Computed values

At the r2SCAN+rVV10 level, PtSe6SnTi (P312, No. 149) shows a unit cell volume of 218.5 Å³, a number of formula units Z of 1 and a volume per atom of 24.28 Å³.

At the r2SCAN+rVV10 level, At2Pb (Cmc21, No. 36) shows a cell volume V of 534.7 Å³ and a number of atoms in the cell of 12.